- Mn2GaAl (Pmmm): DFT (r2SCAN) unit cell volume (4 atoms) 55.96 Å³
- PbSnTeSe (P4/mmm): PET-OMat-S (machine-learned potential) unit cell volume (4 atoms) 127.4 Å³, volume per atom 31.85 Å³
- Au2PtLa (I4/mmm): mBEEF unit cell volume (8 atoms) 161.1 Å³
- TaTiGe2 (P4/mmm): DFT-PBE unit-cell volume 65.99 Å³, number of formula units Z 1, volume per atom 16.50 Å³
- Mo2V5 (I4/mmm): vdW-DF3-opt1 unit cell volume 190.5 Å³, number of formula units Z 2
- MnZn4Cd2 (I4/mmm): MACE-MPA-0 (machine-learned potential) (remark: not the ground state) unit-cell volume (Z = 2) 250.8 Å³
- cubic Ni4N: WC unit cell volume 50.27 Å³, number of atoms in the cell 5
- UCe2Cs2S6 (C2/m): r2SCAN+rVV10 cell volume V 735.0 Å³, number of formula units Z 2, volume per atom 33.41 Å³
- CdZnS2 (P-4m2): DFT (r2SCAN) volume of the conventional unit cell (4 atoms) 89.24 Å³, volume per atom 22.31 Å³
- IrPt5Ge2Si (Amm2): hybrid DFT (HSE06) conventional cell volume (Z = 2) 270.9 Å³
- RuNiF7 (Imma): r2SCAN+U unit-cell volume 517.0 Å³, number of formula units Z 4
- Ge3Sn (Fm-3m): LAK volume of the unit cell 349.7 Å³, number of formula units Z 4